With r2SCAN+rVV10, we obtain for Bi2AsSe in P2/c a states at Fermi level with spin-orbit coupling of 0.37 per eV per atom. Calculations on SnO monolayer supported on TaN(110) with r2SCAN+rVV10 with HSE06 band edges (remark: the sheet didn't stay whole; this method failed a lab check: a barrier's change between two contacts, against spectra) yield an electron barrier of 1.797 eV and a hole barrier of 2.192 eV. With r2SCAN+U+rVV10, we obtain for Y2V2Si3O12 in C2/c a shear modulus of 43 GPa and a Young's modulus of 117 GPa. With r2SCAN, we obtain for Ta3Nb2Mo2 in R-3m a bulk modulus of 210 GPa. With r2SCAN with HSE06 band edges, we obtain for Al on Mg's site in MgCd2S3 in Imm2 (in the growth that favours it most) a formation energy with Fermi level at valence band top (charge +1) of -2.10 eV and a formation energy with Fermi level at valence band top (charge 0) of 0.63 eV. With a dielectric-dependent hybrid + spin-orbit coupling, we obtain for the SrTiO3/La0.5Bi0.5Sc0.5Lu0.5O3 heterojunction, (001) orientation, at the in-plane lattice constant of BaTiO3 a hole barrier from the first layer into the second of -0.592 eV, a calculated first layer's gap of 3.366 eV and a calculated second layer's gap of 3.858 eV. Calculations on a Co substitutional on Al in zinc-blende AlP with r2SCAN with HSE06 band edges yield an emission width at 300 K (electron capture at charge 0) of 0.30 eV. Calculations on Zn3B7O13Cl boracite with r2SCAN yield an electron Frohlich coupling of 2.21, an electron polaron binding of 168 meV, an electron polaron mass of 0.91 m_e, a hole Frohlich coupling of 6.43 and a mean longitudinal polar phonon of 74 meV. Calculations on BaHgSnS4 in Pnn2 with r2SCAN+rVV10 yield an electron mass (along c) of 0.26 m_e, an electron mass (along b) of 0.53 m_e and an electron mass (along a) of 0.60 m_e. With PBEsol, we obtain for BiNbO4 in Cm a formation energy of -2.10 eV per atom. Calculations on I4/mmm Ba4As2O(001) on I-42d SiO2(110) with r2SCAN+rVV10 with HSE06 band edges yield a valence offset (film less substrate) of 5.98 eV and a conduction offset (film less substrate) of -0.716 eV. With r2SCAN+rVV10, we obtain for NaRuH2Cl8 in C2/m a gap slope with pressure of -196 meV/GPa, a calculated gap slope with log volume of 2.31 eV, a calculated least direct gap slope with log volume of 1.07 eV, a log moment slope with log volume of 0.22 and a hydrostatic bulk modulus of 11.8 GPa. With strained cells' levels (r2SCAN, without spin-orbit coupling), we obtain for RbZr2N3 in P-3m1 (temperature: 300, bands: hse06, carriers: electrons, doping: 19) an electrons' deformation potential of 3.4 eV. Calculations on C6H8CaO7 in C2/m with r2SCAN+rVV10 yield a formation energy of -0.99 eV per atom. Calculations on the (100) surface of SnN2Se2 in C2/m (ending in Se over N) with r2SCAN+rVV10 yield a filled surface states above valence top of 0.17 eV and a tensile surface stress averaged over directions of 0.4 N/m. With r2SCAN with HSE06 band edges, we obtain for Zr on La's site in La2SiO5 in C2/c (site 8f at 0.15 0.12 0.83) a zero phonon line (hole capture at charge 0) of 5.34 eV, a relaxation energy (hole capture at charge 0) of 1.08 eV, a mean phonon energy (hole capture at charge 0) of 68 meV, a lower bound on the Huang Rhys factor (hole capture at charge 0) of 16.0, a classical barrier to nonradiative capture (hole capture at charge 0) of 4.18 eV and an emission peak if radiative (hole capture at charge 0) of 4.26 eV. With r2SCAN + spin-orbit coupling, we obtain for CsCa2Br5 in Immm a r2SCAN gap with the coupling of 4.34 eV. With r2SCAN, we obtain for CaZnSi2N4 in I-4 a hole mass (in the ab plane) of 2.8 m_e and a hole mass (along c) of 10 m_e. With r2SCAN, we obtain for amorphous Si0.8Ta0.2O1.8N0.2 on top of GaN (remark: a learned potential made the glass) an insulator density of 3.296 g/cm³ and an insulator's optical permittivity of 2.526. With LDA+SOC, we obtain for ZrPtGe in F-43m (remark: doubtful: it includes the strain energy of another functional's geometry) a formation energy of -1.02 eV per atom. Calculations on electrons in BaHI in P4/nmm with HSE06 + spin-orbit coupling yield a Seebeck coefficient at 900 K (doping 1e+18 per cm³) of -546 μV/K, a Seebeck coefficient at 900 K (doping 1e+19 per cm³) of -350 μV/K and a Seebeck coefficient at 900 K (doping 1e+20 per cm³) of -167 μV/K. With r2SCAN, we obtain for ordered Hf0.5Ti0.5O2 in P-1 (temp. 600 K) a cubic forces at classical thermal displacements percent of harmonic of 18, a four phonon percent of heat carrying phonons scattering of 8 and a tunnelling percent of conductivity of 23. Calculations on ReIr2 in Cmcm with r2SCAN yield a mean Bader charge (Re) of 0.68 e and a mean Bader charge (Ir) of -0.34 e. With r2SCAN+U, we obtain for Co3(P2O7)2 in P-1 a bulk modulus of 34 GPa.